DFT results

Pu2PCl2 (space group R-3m) was studied in r²SCAN+rVV10, where its convex hull distance ΔE_hull equals 45 meV/atom, its cohesive energy equals 4.70 eV atom⁻¹, its electronic density of states at the Fermi level N(E_F) equals 0.53 per eV per atom, its γ_band equals 6.20 mJ/(mol K²), its density equals 7.41 g/cm3 and its formation enthalpy with spin-orbit coupling equals -1.938 eV atom⁻¹.
Within DFT-r2SCAN, Ni3CoFe2 (space group Cmmm) is found to have a convex hull distance ΔE_hull of 53 meV/atom, a cohesive energy of 4.78 eV atom⁻¹, an electronic density of states at the Fermi level N(E_F) of 0.49 per eV per atom, a γ_band of 7.02 mJ/(mol K²) and a density of 8.72 g/cm3.
RhNiFe6 (space group Cmmm) was studied in DFT-r2SCAN, where its convex hull distance ΔE_hull equals 26 meV/atom, its cohesive energy equals 4.85 eV atom⁻¹, its electronic density of states at the Fermi level N(E_F) equals 0.44 per eV per atom, its γ_band equals 8.32 mJ/(mol K²) and its density equals 8.49 g/cm3.
Within DFT-r2SCAN, TiAg3 (space group P4/nmm) is found to have a convex hull distance ΔE_hull of 2 meV/atom, a cohesive energy of 3.35 eV atom⁻¹, an electronic density of states at the Fermi level N(E_F) of 0.32 per eV per atom, a γ_band of 3.04 mJ/(mol K²) and a density of 8.96 g/cm3.
In6Ir4Ba (space group I-42m) was studied in DFT-r2SCAN, where its convex hull distance ΔE_hull equals 44 meV/atom, its cohesive energy equals 4.39 eV atom⁻¹, its electronic density of states at the Fermi level N(E_F) equals 0.64 per eV per atom, its γ_band equals 16.5 mJ/(mol K²), its density equals 10.71 g/cm3 and its formation enthalpy with spin-orbit coupling equals -0.304 eV atom⁻¹.
VCo2Pd (space group R-3m) was studied in DFT-r2SCAN, where its convex hull distance ΔE_hull equals 85 meV/atom, its cohesive energy equals 4.63 eV atom⁻¹, its electronic density of states at the Fermi level N(E_F) equals 0.58 per eV per atom, its γ_band equals 5.44 mJ/(mol K²) and its density equals 9.28 g/cm3.
Within DFT-r2SCAN, SrPd4Ga2Al (space group R-3m) is found to have a convex hull distance ΔE_hull of 113 meV/atom, a cohesive energy of 4.16 eV atom⁻¹, an electronic density of states at the Fermi level N(E_F) of 0.46 per eV per atom, a γ_band of 8.72 mJ/(mol K²) and a density of 7.81 g/cm3.
Within r²SCAN+rVV10, Au5Ge2Te7 (space group C2) is found to have a convex hull distance ΔE_hull of 84 meV/atom, a cohesive energy of 3.19 eV atom⁻¹, an electronic density of states at the Fermi level N(E_F) of 0.27 per eV per atom, a γ_band of 9.0 mJ/(mol K²), a density of 8.06 g/cm3 and a formation enthalpy with spin-orbit coupling of 0.013 eV atom⁻¹.
Within DFT-r2SCAN, TiZrCSb (space group P-6m2) is found to have a convex hull distance ΔE_hull of 85 meV/atom, a cohesive energy of 5.95 eV atom⁻¹, an electronic density of states at the Fermi level N(E_F) of 0.57 per eV per atom, a γ_band of 5.36 mJ/(mol K²), a density of 6.88 g/cm3 and a formation enthalpy with spin-orbit coupling of -0.812 eV atom⁻¹.
Within DFT-r2SCAN, SnAuPr (space group P63mc) (remark: 4f levels left out) is found to have a convex hull distance ΔE_hull of 14 meV/atom, an electronic density of states at the Fermi level N(E_F) of 0.15 per eV per atom, a γ_band of 1.05 mJ/(mol K²), a density of 9.92 g/cm3 and a formation enthalpy with spin-orbit coupling of -0.918 eV atom⁻¹.
Within DFT-r2SCAN, Ba2Pd4Sn3 (space group Cmce) is found to have a convex hull distance ΔE_hull of 87 meV/atom, a cohesive energy of 4.03 eV atom⁻¹, an electronic density of states at the Fermi level N(E_F) of 0.55 per eV per atom, a γ_band of 11.70 mJ/(mol K²), a density of 8.35 g/cm3 and a formation enthalpy with spin-orbit coupling of -0.663 eV atom⁻¹.
Within DFT-r2SCAN, ZnCu4Ni (space group C2/m) is found to have a convex hull distance ΔE_hull of 43 meV/atom, a cohesive energy of 3.66 eV atom⁻¹, an electronic density of states at the Fermi level N(E_F) of 0.38 per eV per atom, a γ_band of 5.34 mJ/(mol K²) and a density of 9.09 g/cm3.
Ag8LaSe6 (space group R-3) was studied in DFT-r2SCAN, where its convex hull distance ΔE_hull equals 78 meV/atom, its cohesive energy equals 3.24 eV atom⁻¹, its electronic density of states at the Fermi level N(E_F) equals 0.47 per eV per atom, its γ_band equals 16.7 mJ/(mol K²) and its density equals 6.75 g/cm3.
Within DFT-r2SCAN, Zn3Au2La2 (space group C2/m) is found to have a convex hull distance ΔE_hull of 50 meV/atom, a cohesive energy of 3.33 eV atom⁻¹, an electronic density of states at the Fermi level N(E_F) of 0.51 per eV per atom, a γ_band of 8.47 mJ/(mol K²), a density of 9.42 g/cm3 and a formation enthalpy with spin-orbit coupling of -0.614 eV atom⁻¹.
Within DFT-r2SCAN, Ca2Au3Ga5 (space group Ibam) is found to have a convex hull distance ΔE_hull of 0.0 meV/atom, a cohesive energy of 3.45 eV atom⁻¹, an electronic density of states at the Fermi level N(E_F) of 0.38 per eV per atom, a γ_band of 8.9 mJ/(mol K²), a density of 8.47 g/cm3 and a formation enthalpy with spin-orbit coupling of -0.604 eV atom⁻¹.
Within DFT-r2SCAN, Nb4SiBi2 (space group I4/mcm) is found to have a convex hull distance ΔE_hull of 0.0 meV/atom, a cohesive energy of 5.31 eV atom⁻¹, an electronic density of states at the Fermi level N(E_F) of 0.60 per eV per atom, a γ_band of 9.94 mJ/(mol K²), a density of 9.70 g/cm3 and a formation enthalpy with spin-orbit coupling of -0.293 eV atom⁻¹.